1. Ba2SrMnSO5 [I4mm]: DFT (r2SCAN) (remark: doubtful: it includes the strain energy of another functional's geometry) energy of mixing from Ba2SrMnO6 and Ba2SrMnS6 in the Fm-3m structure 2.545 meV/atom